According to MACE-MPA-0 (machine-learned potential), Bi1 P1 Sb2 Sc4 (P-3m1) has a cell volume V of 193.6 Å³ and a number of atoms in the cell of 8.
At the r²SCAN level, CaNiGe2 (Cmcm) shows a cell volume V of 291.4 Å³, a number of formula units Z of 4 and a volume per atom of 18.21 Å³.